Computed values

| Formula | Space group | System | Method | Remark | Result |
|---|---|---|---|---|---|
| TaSrF7 | P21/m | hydrogen interstitial defect | DD-RSH-CAM | - | (+1/−1) CTL above the VBM 8.67 eV; (+1/−1) CTL below the CBM 3.04 eV |
| GaAlP2 | R3m | Si on Ga's site | r2SCAN with HSE06 band edges | - | (+1/0) CTL above the VBM 2.21 eV; (+1/0) CTL below the CBM 0.05 eV |
| Si2ON2 | Cmc21 | interstitial Si | hybrid DFT (HSE06) | - | (+3/+2) CTL above the VBM 0.38 eV; (+3/+2) CTL below the CBM 6.21 eV; (+2/+1) CTL above the VBM 2.64 eV; (+2/+1) CTL below the CBM 3.95 eV; (+1/0) CTL above the VBM 3.85 eV; (+1/0) CTL below the CBM 2.73 eV |
| MoMgSr2O6 | I4/m | hydrogen interstitial defect | r2SCAN with HSE06 band edges | further charges may be stable | (+1/0) CTL above the VBM 2.83 eV; (+1/0) CTL below the CBM 0.71 eV |
| CoBO3 | R-3c | Ge on B's site | hybrid DFT (HSE06) | - | (+1/0) CTL above the VBM 0.86 eV; (+1/0) CTL below the CBM 2.40 eV |
| Ge5Si11 | P1 | arsenic at the germanium position, position 1a, x/a = 0.0, y/b = 0.87, z/c = 0.37 | r2SCAN with HSE06 band edges | further charges may be stable | (+1/0) CTL above the VBM 1.05 eV; (+1/0) CTL below the CBM 0.02 eV |
| CdHgTeSe | R3m | hydrogen interstitial defect | r2SCAN+rVV10 with HSE06 band edges | - | (+1/0) CTL above the VBM 0.40 eV; (+1/0) CTL below the CBM 0.00 eV |
| GeO | Pca21 | carbon at the oxygen position | DD-RSH-CAM | further charges may be stable | (−1/−2) CTL above the VBM 1.67 eV; (−1/−2) CTL below the CBM 1.57 eV |
| orthorhombic Cu2BaSe2 | - | barium antisite on the copper site, on the 4c site with fractional coordinates (0.06, 0.25, 0.89) | hybrid DFT (HSE06) | further charges may be stable | (+1/0) CTL above the VBM 1.68 eV; (+1/0) CTL below the CBM 0.01 eV |
| CuAlCl4 | P-42c | Cu vacancy | r2SCAN with HSE06 band edges | further charges may be stable | (0/−1) CTL above the VBM 1.28 eV; (0/−1) CTL below the CBM 3.21 eV |
| MgCu2SiTe4 | I-42m | magnesium monovacancy | r2SCAN+rVV10 with HSE06 band edges | further charges may be stable | (−1/−2) CTL above the VBM 0.38 eV; (−1/−2) CTL below the CBM 1.18 eV |
| Bi3AcS6 | P21/m | fluorine at the sulfur position, at (0.57, 0.25, 0.9) on a 2e lattice site | r2SCAN+rVV10 with HSE06 band edges | further charges may be stable | (+1/−1) CTL above the VBM 1.73 eV; (+1/−1) CTL below the CBM 0.31 eV |
| YBiO4 | P2/c | Bi vacancy | r2SCAN with HSE06 band edges | - | (+3/+2) CTL above the VBM 0.42 eV; (+3/+2) CTL below the CBM 1.74 eV |
| MgSiP2 | Pna21 | P on Si's site | hybrid DFT (HSE06) | - | (+1/−1) CTL above the VBM 1.76 eV; (+1/−1) CTL below the CBM 0.79 eV |
| 2H-CuScO2 | P63/mmc | Sc vacancy | r2SCAN with HSE06 band edges | further charges may be stable | (−2/−3) CTL above the VBM 1.03 eV; (−2/−3) CTL below the CBM 2.63 eV |
| KNaLaNbO5 | P4/nmm | N on O's site, site 2c at 0.25 0.25 0.97 | r2SCAN with HSE06 band edges | - | (0/−1) CTL above the VBM 1.82 eV; (0/−1) CTL below the CBM 3.24 eV |
| Mg3TeSe2 | Cc | bromine at the selenium position, position 4a, x/a = 0.39, y/b = 0.25, z/c = 0.63 | r2SCAN+rVV10 with HSE06 band edges | - | (+1/0) CTL above the VBM 3.18 eV; (+1/0) CTL below the CBM 0.06 eV |
| MgSeO4 | Cmcm | magnesium monovacancy | r2SCAN with HSE06 band edges | - | (−1/−2) CTL above the VBM 2.50 eV; (−1/−2) CTL below the CBM 2.84 eV |
| AgVO3·H2O | Pnma | strontium at the silver position | r2SCAN+rVV10 with HSE06 band edges | - | (+1/0) CTL above the VBM 2.25 eV; (+1/0) CTL below the CBM 1.08 eV; (0/−1) CTL above the VBM 2.84 eV; (0/−1) CTL below the CBM 0.50 eV |
| CuBaSF | P4/nmm | sulfur antisite on the fluorine site | hybrid DFT (HSE06) | further charges may be stable | (0/−1) CTL above the VBM 0.12 eV; (0/−1) CTL below the CBM 2.64 eV |
| orthorhombic TiY2O5 | Pnma | aluminum at the titanium position | r2SCAN with HSE06 band edges | - | (0/−1) CTL above the VBM 1.27 eV; (0/−1) CTL below the CBM 3.92 eV |
| MoWO6 | Amm2 | oxygen monovacancy, at (0.5, 0.24, 0.34) on a 4e lattice site | DD-RSH-CAM | further charges may be stable | (+2/+1) CTL above the VBM 2.81 eV; (+2/+1) CTL below the CBM 0.83 eV |
| wurtzite GaN | P63mc | Ge on Ga's site next to a vacancy of Ga | hybrid DFT (HSE06) | - | (+1/0) CTL above the VBM 0.97 eV; (+1/0) CTL below the CBM 2.23 eV; (0/−1) CTL above the VBM 1.47 eV; (0/−1) CTL below the CBM 1.73 eV; (−1/−2) CTL above the VBM 1.90 eV; (−1/−2) CTL below the CBM 1.30 eV |
| glassy Mg14.29Al28.57O57.14 | - | osmium at the magnesium position, averaged over sites | hybrid DFT (HSE06) | this method failed its lab check; a learned potential made the glass | (+3/+2) CTL above the VBM 0.96 eV; (+3/+2) CTL below the CBM 4.22 eV; (+2/+1) CTL above the VBM 2.10 eV; (+2/+1) CTL below the CBM 3.08 eV; (+1/0) CTL above the VBM 3.30 eV; (+1/0) CTL below the CBM 1.88 eV |
| SnTiO4 | I41md | oxygen monovacancy, 8b site (0, 0.2, 0.24) | hybrid DFT (HSE06) | further charges may be stable | (+2/0) CTL above the VBM 2.74 eV; (+2/0) CTL below the CBM 0.70 eV |
| Cu2Ba3Cs2Sb2S10 | C2/m | barium monovacancy, position 2a, x/a = 0, y/b = 0, z/c = 0 | r2SCAN+rVV10 with HSE06 band edges | further charges may be stable | (+2/0) CTL above the VBM 0.06 eV; (+2/0) CTL below the CBM 2.35 eV; (0/−2) CTL above the VBM 0.49 eV; (0/−2) CTL below the CBM 1.93 eV |
| Cd5TeS4 | I-4m2 | tellurium antisite on the cadmium site, position 2a, x/a = 0, y/b = 0, z/c = 0 | r2SCAN+rVV10 with HSE06 band edges | further charges may be stable | (+1/0) CTL above the VBM 0.35 eV; (+1/0) CTL below the CBM 1.04 eV; (0/−1) CTL above the VBM 1.26 eV; (0/−1) CTL below the CBM 0.12 eV |
| Na3Cd2AsO6 | C2/m | As vacancy | hybrid DFT (HSE06) | - | (−2/−4) CTL above the VBM 2.46 eV; (−2/−4) CTL below the CBM 0.51 eV; (−4/−5) CTL above the VBM 2.96 eV; (−4/−5) CTL below the CBM 0.00 eV |
| Zn2MoO7Te | P21 | tellurium antisite on the zinc site, position 2a, x/a = 0.02, y/b = 0, z/c = 0.26 | r2SCAN with HSE06 band edges | further charges may be stable | (−1/−2) CTL above the VBM 3.89 eV; (−1/−2) CTL below the CBM 0.91 eV |
| TlCuThSe3 | Cmcm | F on Se's site, site 8f at 0 0.37 0.57 | r2SCAN+rVV10 with HSE06 band edges | - | (+1/−1) CTL above the VBM 1.83 eV; (+1/−1) CTL below the CBM 0.42 eV |
| Pt2BaS3 | P41212 | vanadium at the platinum position | r2SCAN with HSE06 band edges | further charges may be stable | (+2/+1) CTL above the VBM 0.27 eV; (+2/+1) CTL below the CBM 1.81 eV; (+1/0) CTL above the VBM 0.68 eV; (+1/0) CTL below the CBM 1.39 eV; (0/−1) CTL above the VBM 1.83 eV; (0/−1) CTL below the CBM 0.24 eV |
| InHg2CuS4 | Pmn21 | indium antisite on the copper site | r2SCAN with HSE06 band edges | further charges may be stable | (+2/+1) CTL above the VBM 0.71 eV; (+2/+1) CTL below the CBM 0.01 eV; (+1/0) CTL above the VBM 0.72 eV; (+1/0) CTL below the CBM 0.00 eV |